BEEF-vdW predicts that neutral $\mathrm{V_{Fe}}$ (site 1 of 5) in strontium iron oxide (SrFe$_{12}$O$_{19}$) in No. 194 (periodic cell with 64 atoms) (remark: doubtful) has a N(E) within ~0.4 eV of E$_{F}$ of 0.751 states/eV per atom, a DOS spin polarization near E$_{F}$ of -55.07 %, a total magnetization of the cell of 49.62 μ_B and a maximum local spin moment of 3.594 μ_B.
DFT-r2SCAN gives Pt$_{4}$Ag intermetallic in No. 166 a principal EFG component V$_{zz}$ at the Ag site of -4.54 ×10²¹ V/m² and an asymmetry parameter η of the Ag EFG tensor of 0.00.
PET-OMat-S (machine-learned potential) gives SrMg2Pt in Cmcm a lowest Γ-point phonon frequency excluding acoustic modes (imaginary reported as negative) of 52.45 cm-1.
DFT-r2SCAN gives SrMg$_{2}$(AsO$_{4}$)$_{2}$ in No. 2 (300 K) a lattice thermal conductivity κ$_{L}$ in the a direction of 3.4 W/(m·K), a κ$_{ph}$ ∥ b of 2.1 W/(m·K) and a κ$_{L}$ along c of 2.5 W/(m·K).
DFT-r2SCAN gives SrMgPt$_{2}$Ga$_{4}$ intermetallic in No. 38 a G of 35.0 GPa, a modulus of elasticity in tension of 91.2 GPa, a Poisson's coefficient ν of 0.30, a calculated density of 8.59 g/cm³, a modulus of hydrostatic compression of 74.2 GPa and an A$_{U}$ of 0.98.
DFT-r2SCAN gives MnPd2Au6 in C2/m a logarithmic derivative of the magnetic moment with respect to volume of 0.19 and a modulus of hydrostatic compression of 154 GPa.
r2SCAN+rVV10 predicts that CH$_{3}$LaO$_{7}$S in No. 78 has a bulk/shear modulus ratio of 2.35, a longitudinal speed of sound of 4.59 km s⁻¹, a transverse elastic wave velocity v$_{t}$ of 2.39 km s⁻¹, a Debye velocity of 2.68 km s⁻¹, a θ$_{Debye}$ of 360 K and a κ$_{L}$,min of 1.1 W/(m·K).
DFT-r2SCAN predicts that Ba$_{2}$TeO$_{5}$ in No. 5 has an energy of the nonpolar reference structure relative to the polar phase of 33.5 meV/atom.
DFT-r2SCAN gives amorphous P2O5 on Ge (remark: a learned potential made the glass; this method failed its lab check) a volumetric mass density of the gate dielectric of 1.923 g/cm³ and an ion-clamped dielectric constant of the insulator of 1.993.
r2SCAN+rVV10 predicts that KAu(SO$_{4}$)$_{2}$ in No. 15 has a G of 18 GPa and a modulus of elasticity in tension of 45 GPa.
DFT-r2SCAN gives Li5GaF8 in P4332 a net magnetization of 0.00 Bohr magnetons per atom.
DFT-r2SCAN gives scandium tungsten boride (ScWB$_{4}$) in No. 71 a ⟨q$_{Bader}$⟩(Sc) of 1.55 e, a ⟨q$_{Bader}$⟩(W) of 1.08 e and a ⟨q$_{Bader}$⟩(B) of -0.66 e.
DFT-HSE06 predicts that BaCa3SbTe2Cl in Immm (remark: doubtful: the cell and its end members may not have kept one structure) has a Ba$_{4}$SbTe$_{2}$Cl–Ca$_{4}$SbTe$_{2}$Cl mixing energy (I4/mmm endmembers as reference) of 30.33 meV/atom.
DFT-HSE06 gives lithium zinc fluoride (LiZn$_{2}$F$_{5}$) in No. 15 a calculated band gap of 6.82 eV.
DFT-r2SCAN predicts that YMg$_{2}$Au$_{3}$ intermetallic in No. 164 has a perceptual lightness L* of 85, a redness (a*) of 6, a yellowness (b*) of 7 and a C*$_{ab}$ of 9.
DFT-r2SCAN predicts that a (10-11) slab of BaAu$_{2}$ intermetallic in No. 191 (terminated by Au over Ba) has a perpendicular relaxation of the outermost gold atoms away from the slab's central plane of -0.24 angstrom.
HSEsol gives the (001) surface of Pd2Au2AgCu2 in C2/m (17.7 Å film) a N(E) within ~0.2 eV of E$_{F}$ of 0.221 states/eV per atom.
DFT-r2SCAN gives yttrium iridium oxide (Y$_{2}$IrO$_{5}$) in No. 2 (remark: the magnetic order is undecided) a μ_0M_s of 0.05 T and an energy advantage of parallel spin alignment over the best alternative arrangement of 0.0 meV per magnetic atom.
DFT-r2SCAN gives Cd$_{2}$P$_{3}$I in No. 15 an electron Fröhlich coupling constant of 0.841, a polaron binding energy for electrons of 12 meV, a polaron effective mass m*$_{p}$ (electron) of 0.34 m0, a dimensionless Fröhlich hole–phonon coupling constant of 1.17, a hole-polaron binding energy E$_{b}$ of 17 meV and a hole-polaron mass m$_{pol}$ of 0.70 m0.
r2SCAN shifted to the HSE06 gap with spin–orbit coupling gives Tl2HI2 in C2/m a refractive index at 589 nm at 4° to the c axis of 2.69, an index of refraction for b-polarized light (589 nm) of 2.84 and a refractive index at 589 nm nearly normal to the bc plane of 2.90.
DFT-r2SCAN gives thorium niobium nitride (ThNbN$_{3}$) in No. 63 a G of 69.1 GPa, a modulus of elasticity in tension of 183 GPa, a Poisson's coefficient ν of 0.33, a calculated density of 8.13 g/cm³, a modulus of hydrostatic compression of 171 GPa and an A$_{U}$ of 0.94.
DFT-r2SCAN gives Sc$_{3}$Ru$_{4}$Al intermetallic in No. 47 a stiffness coefficient c$_{44}$ of 83.0 GPa, a stiffness coefficient c$_{55}$ of 65.3 GPa and a stiffness coefficient c$_{66}$ of 61.2 GPa.
DFT-r2SCAN predicts that strontium copper zinc oxide (Sr$_{9}$Cu$_{2}$Zn$_{4}$O$_{14}$) in No. 12 has a principal EFG component V$_{zz}$ at the Cu site of -10.6 ×10²¹ V/m², an asymmetry parameter η of the Cu EFG tensor of 0.07, a size of the Cu NMR quadrupolar coupling C$_{Q}$ of 56.6 MHz and a highest pure quadrupole resonance frequency of copper of 28.3 MHz.
DFT-r2SCAN predicts that Ba$_{2}$Ag$_{5}$Ga$_{4}$ intermetallic in No. 69 has a Ga 4p orbital occupancy per atom of 2.6 and a Ga 4p-band center vs. E$_{F}$ (occupied states) of -2.54 eV.
DFT-r2SCAN predicts that IrSiSe in P21/c has an atomic volume of 17.4 A^3/atom.
DFT-r2SCAN gives Pd$_{7}$Pt$_{2}$In$_{3}$ intermetallic in No. 69 a shortest Pd–Pt distance of 2.79 angstrom, a shortest Pd–In distance of 2.80 angstrom and a closest Pd–Pd contact distance of 2.80 angstrom.
r2SCAN+rVV10 predicts that copper manganese rhodium oxide (CuMnRhO$_{4}$) in No. 74 has a max. atomic moment of 2.74 μ_B, a μ_0M_s of 0.48 T and an energy advantage of parallel spin alignment over the best alternative arrangement of 5 meV per magnetic atom. Experimentally, CuMnRhO4 (spinel, Fd-3m) has a saturation moment per atom of 0.336 μB.
DFT-r2SCAN gives Ba3RhPt6B2 in R-3m a ⟨q$_{Bader}$⟩(Ba) of 1.23 e, a ⟨q$_{Bader}$⟩(Rh) of -0.49 e, a ⟨q$_{Bader}$⟩(Pt) of -0.63 e and a ⟨q$_{Bader}$⟩(B) of 0.30 e.
SOGGA predicts that Y5RuCu4 in P4/mmm has a calculated band gap of 0.00 eV.
DFT-HSE06 gives cesium magnesium iridium chloride (CsMgIrCl$_{6}$) in No. 149 a spectral reflectance at 589 nm of 8.452 %, a refractive index at a wavelength of 589 nm of 1.820, a k (589 nm) of 0.000, a refractive index at a wavelength of 193 nm of 2.236 and a k (193 nm) of 1.032.
DFT-r2SCAN gives a (100) slab of BaIn$_{6}$Sn intermetallic in No. 123 a surface energy per unit area of 0.42 J m-2.
PBEsol+D3(BJ) predicts that zinc mercury selenide (Zn$_{5}$HgSe$_{6}$) in No. 1 has a calculated lowest direct band-gap energy E$_{dir}$ of 0.611 eV.